crystal; space group; theory; result; experimental value
Y2ScCBi; P4/mmm, #123; DFT-r2SCAN; "distance to the convex hull 71 meV atom⁻¹; cohesive energy 5.13 eV per atom; total density of states (TDOS) at EF 0.61 per eV per atom; bare Sommerfeld coefficient 7.15 mJ/(mol K²); mass density 6.63 g/cm³; SOC-corrected formation energy -0.679 eV per atom"; -
AgCuF3; P4/mbm, #127; DFT-r2SCAN; "distance to the convex hull 26 meV atom⁻¹; cohesive energy 3.43 eV per atom; total density of states (TDOS) at EF 0.21 per eV per atom; bare Sommerfeld coefficient 2.50 mJ/(mol K²); mass density 6.26 g/cm³"; -
Gd2Al; Pnma; DFT-r2SCAN; "distance to the convex hull 40 meV atom⁻¹; cohesive energy 4.18 eV per atom; total density of states (TDOS) at EF 0.78 per eV per atom; bare Sommerfeld coefficient 5.49 mJ/(mol K²); mass density 6.99 g/cm³"; density 7.116 g/cm³ (X-ray density)
Hf2TiNiPd3As4; Pm, #6; DFT-r2SCAN; "distance to the convex hull 23 meV atom⁻¹; cohesive energy 4.96 eV per atom; total density of states (TDOS) at EF 0.14 per eV per atom; bare Sommerfeld coefficient 3.5 mJ/(mol K²); mass density 9.57 g/cm³; SOC-corrected formation energy -0.793 eV per atom"; -
Ta2VSi6; C222; DFT-r2SCAN; "distance to the convex hull 20 meV atom⁻¹; cohesive energy 5.84 eV per atom; total density of states (TDOS) at EF 0.39 per eV per atom; bare Sommerfeld coefficient 8.19 mJ/(mol K²); mass density 7.75 g/cm³; SOC-corrected formation energy -0.439 eV per atom"; -
La3MgP2N6; P-3m1, #164; DFT-r2SCAN; "distance to the convex hull 56 meV atom⁻¹; cohesive energy 5.38 eV per atom; total density of states (TDOS) at EF 0.21 per eV per atom; bare Sommerfeld coefficient 6.0 mJ/(mol K²); mass density 5.62 g/cm³"; -
Zr3Ag4; I4/mmm, #139; DFT-r2SCAN; "distance to the convex hull 9 meV atom⁻¹; cohesive energy 4.17 eV per atom; total density of states (TDOS) at EF 0.41 per eV per atom; bare Sommerfeld coefficient 6.79 mJ/(mol K²); mass density 8.57 g/cm³"; -
Mn5Co; P4/mmm, #123; DFT-r2SCAN; "distance to the convex hull 12 meV atom⁻¹; cohesive energy 3.58 eV per atom; total density of states (TDOS) at EF 0.53 per eV per atom; bare Sommerfeld coefficient 7.44 mJ/(mol K²); mass density 6.76 g/cm³"; -
PuBr2; P63mc, #186; r2SCAN+rVV10; "distance to the convex hull 38 meV atom⁻¹; cohesive energy 4.00 eV per atom; total density of states (TDOS) at EF 0.40 per eV per atom; bare Sommerfeld coefficient 2.85 mJ/(mol K²); mass density 7.32 g/cm³; SOC-corrected formation energy -1.721 eV per atom"; -
Cr3Mn; P4/mmm, #123; DFT-r2SCAN; "distance to the convex hull 29 meV atom⁻¹; cohesive energy 3.39 eV per atom; total density of states (TDOS) at EF 0.47 per eV per atom; bare Sommerfeld coefficient 4.44 mJ/(mol K²); mass density 6.49 g/cm³"; -
La3SbSe2; P-3m1, #164; r2SCAN+rVV10; "distance to the convex hull 8 meV atom⁻¹; cohesive energy 5.50 eV per atom; total density of states (TDOS) at EF 0.45 per eV per atom; bare Sommerfeld coefficient 6.36 mJ/(mol K²); mass density 6.37 g/cm³; SOC-corrected formation energy -2.021 eV per atom"; -
Hf2NiAl8; P4/mmm; DFT-r2SCAN; "distance to the convex hull 26 meV atom⁻¹; cohesive energy 4.63 eV per atom; total density of states (TDOS) at EF 0.37 per eV per atom; bare Sommerfeld coefficient 9.7 mJ/(mol K²); mass density 5.88 g/cm³; SOC-corrected formation energy -0.439 eV per atom"; -
Y2Pd2In; P4/mbm, #127; DFT-r2SCAN; "distance to the convex hull 0.0 meV atom⁻¹; cohesive energy 4.69 eV per atom; total density of states (TDOS) at EF 0.51 per eV per atom; bare Sommerfeld coefficient 6.05 mJ/(mol K²); mass density 7.63 g/cm³"; -
Fe5Pd6Pt; Immm, #71; DFT-r2SCAN; "distance to the convex hull 32 meV atom⁻¹; cohesive energy 4.62 eV per atom; total density of states (TDOS) at EF 0.59 per eV per atom; bare Sommerfeld coefficient 16.6 mJ/(mol K²); mass density 11.02 g/cm³; SOC-corrected formation energy -0.148 eV per atom"; -
La5Ag4In; P4/mmm; DFT-r2SCAN; "distance to the convex hull 14 meV atom⁻¹; cohesive energy 3.69 eV per atom; total density of states (TDOS) at EF 0.73 per eV per atom; bare Sommerfeld coefficient 17.2 mJ/(mol K²); mass density 7.25 g/cm³"; -
MnCo2; I4/mmm, #139; DFT-r2SCAN; "distance to the convex hull 13 meV atom⁻¹; cohesive energy 4.37 eV per atom; total density of states (TDOS) at EF 0.34 per eV per atom; bare Sommerfeld coefficient 2.40 mJ/(mol K²); mass density 8.13 g/cm³"; -